DFT results

[r2SCAN] Y5Al3C4 (space group P4/mbm): λep = 0.44, percentage of the electron-phonon coupling constant λ from the three lowest branches = 6 %, SC transition temperature (Tc) = 0.92 K, anisotropic Tc = 1.2 K, Tc (McMillan) = 1.1 K, superconducting transition temperature from the Allen–Dynes formula = 1.1 K
[r²SCAN with HSE06 band edges] SrAu2O4 (space group I4_1/a), oxygen-site vacancy: E_ZPL (hole capture, initial charge -1) = 2.47 eV, structural relaxation energy after a defect of charge -1 captures a hole = 0.36 eV, mean phonon energy ħω for hole capture at q = -1 = 41 meV, S (Huang–Rhys, lower bound) for h⁺ capture at q = -1 = 8.7, classical barrier for nonradiative hole capture in charge state -1 = 3.11 eV, emission maximum assuming radiative hole capture by a center of charge -1 = 2.11 eV
[PBEsol] Sr2ZnWO6 (space group I4/m): formation energy from the elements = -2.56 eV atom⁻¹
[r²SCAN+U] Ca2CdNpO6 (space group R3): principal EFG component Vzz at the Cd site = 2.54 ×10²¹ V/m², EFG asymmetry parameter η at the Cd site = 0.00
[r²SCAN+rVV10] KAlSiS4 (space group I-4): distance to the convex hull = 108 meV/atom, cohesive energy = 4.25 eV atom⁻¹, density = 2.07 g/cc
[r2SCAN] ordered Hg0.25Zn0.75S (space group Pmn2_1): modulus of rigidity = 28.8 GPa, elastic modulus (E) = 76.4 GPa, Poisson's ratio (μ) = 0.32, density = 5.19 g/cc, K = 72.6 GPa, AU = 0.23
[r²SCAN+U] Mg2VO3 (space group Immm), neutral magnesium-site vacancy, Mg-rich: E_form = 2.99 eV
[HSE06 with spin-orbit coupling] Cs2HgSn3S8 (space group P2_12_12_1), on the r2SCAN+rVV10 structure: theoretical bandgap = 2.59 eV [observed: band gap 2.72 eV (orthorhombic)]
[r2SCAN] SrAgTeF (space group P4/nmm): B/G ratio = 2.23, longitudinal sound velocity vL = 3.63 km/s, shear wave velocity = 1.93 km/s, average sound velocity = 2.15 km/s, Debye characteristic temperature = 226 K, κ_min = 0.52 W/m·K
[r2SCAN] Ti3Ni2Cu2Al (space group Pmm2): density of states within about 0.2 eV of the Fermi energy = 0.865 states/eV per atom
[HSE06 with spin–orbit coupling] chalcopyrite MgSiP2 (space group I-42d), electrons: largest ratio of power factor to scattering time at 300 K = 5.6 ×10¹⁰ W/(m K² s), largest ratio of power factor to scattering time at 600 K = 20 ×10¹⁰ W/(m K² s), largest ratio of power factor to scattering time at 900 K = 38 ×10¹⁰ W/(m K² s)
[r²SCAN+rVV10 with HSE06 band edges] orthorhombic Sb2S3, tin at the antimony position, site 4c at 0.35 0.25 0.97 (remark: further charges may be stable): E(-/+) - E_VBM = 0.65 eV, E_CBM - E(-/+) = 1.18 eV
[r2SCAN] CuTaF6 (space group R-3): ab-plane effective electron mass = 5.7 m₀, electron mass parallel to the c-axis = 9.3 m₀
[r²SCAN+U] K3Ca2PuO6 (space group C2/m): local magnetic moment on Pu = 2.82 Bohr magnetons
[r2SCAN] Fe2CuAl (space group F-43m): interband ε2 at 0.5 eV = 12, interband ε2 at 0.75 eV = 19, interband ε2 at 1 eV = 16, interband ε2 at 1.25 eV = 10, interband ε2 at 1.5 eV = 9.7, interband ε2 at 2 eV = 16
[r²SCAN with HSE06 band edges] C40 CrSi2, chromium-site vacancy, in the growth that favours it most: ΔEf(q = -2) with the Fermi energy at the VBM = 3.53 eV, ΔEf(q = -3) with the Fermi energy at the VBM = 4.37 eV, ΔEf(q = -4) with the Fermi energy at the VBM = 6.19 eV
[r²SCAN+D4] ZrI2Br (space group C2/m): density = 4.88 g/cc, decomposition energy (negative if stable) = 50 meV/atom
[r²SCAN with HSE06 band edges] Cu2SiS3 (space group Cmc2_1), manganese at the copper position (remark: further charges may be stable): E(0/+) - E_VBM = 1.75 eV, E_CBM - E(0/+) = 0.64 eV
[r2SCAN] Ti2Rh2AsP (space group P-4m2): V/N = 16.2 Å³/atom
[r2SCAN] Fe2Si (space group Pnma): intraband plasma frequency = 4.63 eV, root-mean-square Fermi velocity = 4.35 ×10⁵ m/s, resistivity–mean free path product (ρλ) = 11.9 ×10⁻¹⁶ Ω m², ωp,min = 4.01 eV, maximum Drude plasma frequency = 5.43 eV, electrical resistivity times electron mean free path (ρ·λ) for transport along the best axis = 9.12 ×10⁻¹⁶ Ω m²
[r²SCAN with HSE06 band edges] MgO, cobalt at the magnesium position: number of unpaired electrons (q = +2) = 1, number of unpaired electrons (q = +1) = 0.00, number of unpaired electrons (q = 0) = 3, number of unpaired electrons (q = -1) = 2
[PBEsol] Ti3W5 (space group C2/m), neutral antisite titanium on the tungsten sublattice (next to 2 Ti and 6 W), 24-atom cell: density of states within about 0.4 eV of the Fermi energy = 1.048 states/eV per atom
[PBEsol] HfTaSiGe (space group P21/m): formation energy from the elements = -0.54 eV atom⁻¹
[r²SCAN+rVV10] Y5Si3(10-10) grown on MgO(100): d_min (film–substrate) = 2.30 Å, dipole-induced potential shift at the interface = 1.01 eV
[HSE06+D3] SrAt2 (space group P-3m1), on the lattice of CaAt2: mean nearest-neighbor separation = 3.322 Å, mean Sr-site bond distance (CN = 6) = 3.322 Å
[r²SCAN with spin–orbit coupling] ScCu4In (space group F-43m), hole-type charge carriers (remark: The undoped crystal's own electrons and holes change the coefficient by 10 μV/K or more up to 10²¹ per cm³ at 300 K, up to 10²¹ at 600 K and up to 10²¹ at 900 K, and the second set's often at heavier doping and lower temperature too. Those values hang on the overlap, and on giving electrons and holes the same relaxation time. r2SCAN can close a real gap. HSE06 gives these bands no gap): S (600 K, doping 1e+18 cm⁻³) = 21 μV/K, S (600 K, doping 1e+19 cm⁻³) = 23 μV/K, S (600 K, doping 1e+20 cm⁻³) = 35 μV/K, S (600 K, doping 1e+21 cm⁻³) = 81 μV/K
[HSE06 with spin–orbit coupling] In2TeSe2 (space group I4_1md), hole-type charge carriers: S (900 K, doping 1e+18 cm⁻³) = 662 μV/K, S (900 K, doping 1e+19 cm⁻³) = 464 μV/K, S (900 K, doping 1e+20 cm⁻³) = 275 μV/K, S (900 K, doping 1e+21 cm⁻³) = 119 μV/K
[PBEsol] Heusler Rh2CuSn (space group Fm-3m): wavenumber of the lowest-lying optical phonon at the Brillouin zone centre (negative if imaginary) = 169.5 cm-1
[r2SCAN] Hf2NiZn3 (space group Pmm2): number of 5d electrons per hafnium atom in filled states = 3.5, band center ε_5d − EF of occupied Hf states = -2.26 eV, number of 3d electrons per nickel atom in filled states = 8.8, band center ε_3d − EF of occupied Ni states = -2.15 eV, number of 3d electrons per zinc atom in filled states = 9.9, band center ε_3d − EF of occupied Zn states = -7.42 eV
[HSE06] LaO glass (atomic ratio La:O = 40:60), tungsten at the lanthanum position, mean over sites (remark: this method failed its lab check; a learned potential made the glass): E(2+/3+) - E_VBM = 3.18 eV, E_CBM - E(2+/3+) = 1.60 eV, E(+/2+) - E_VBM = 3.30 eV, E_CBM - E(+/2+) = 1.47 eV, E(0/+) - E_VBM = 3.80 eV, E_CBM - E(0/+) = 0.97 eV
[r2SCAN] wurtzite-stannite Cu2ZnSiSe4, Si 2p level, reference: silicon, in space group 227: electron binding energy with the valence band edge Ev taken as zero = 101.09 eV, core-level shift (CLS) = 2.30 eV, initial-state BE shift = 2.23 eV, screening correction to the initial-state core-level shift = 0.08 eV
[r2SCAN] Ca2Pd3Sn2 (space group C2/m): small-sphere absorption in water over the 400–700 nm range = 23 μm²/μm³, small-sphere absorption in water over the 700–1350 nm range = 6.2 μm²/μm³